| Crystal | Symmetry | Method | Remark | Result |
|---|---|---|---|---|
| MoAlSb | I4mm, tetragonal | PET-OMAD-S (machine-learned potential) | - | conventional cell volume 100.8 Å³; number of atoms in the cell 6 |
| Sc2GaAlO6 | Cm, monoclinic | PBEsol | - | conventional cell volume (20 atoms) 218.7 Å³ |
| Tb2NiAsP | P63/mmc, hexagonal | r2SCAN | - | conventional cell volume 198.4 Å³; number of formula units Z 2; volume per atom 19.84 Å³ |
| FePdTe2 | Pc | r2SCAN | - | conventional cell volume 205.2 Å³; number of formula units Z 2 |
| ordered InP0.5Sb0.5 | R3m, rhombohedral | vdW-DF-cx | - | conventional cell volume (hexagonal axes, 24 atoms) 723.2 Å³; volume per atom 30.13 Å³ |
| Ne | Fm-3m, cubic | HSE06+D3 | doubtful: two programs disagree under rVV10 | conventional cell volume (4 atoms) 74.44 Å³ |
| Mo2PtB2 | Immm, orthorhombic | MACE-MPA-0 (machine-learned potential) | - | conventional cell volume 114.2 Å³; number of atoms in the cell 10; volume per atom 11.42 Å³ |
| NaLaRu2O6 | P4/mmm, tetragonal | MACE-MPA-0 (machine-learned potential) | - | conventional cell volume 125.0 Å³; number of atoms in the cell 10 |
| KBiO2 | R-3m | SevenNet-0 (machine-learned potential) | - | conventional cell volume (hexagonal axes) 216.3 Å³; number of formula units Z 3 |
| TiSiC2 | P3m1, trigonal | r2SCAN | - | conventional cell volume 187.3 Å³; number of atoms in the cell 16 |
| GdYI6 | C2, monoclinic | r²SCAN+rVV10 | - | conventional cell volume 687.8 Å³; number of atoms in the cell 16 |
| NbCoSi | F-43m | r2SCAN | - | conventional cell volume 175.6 Å³; number of atoms in the cell 12 |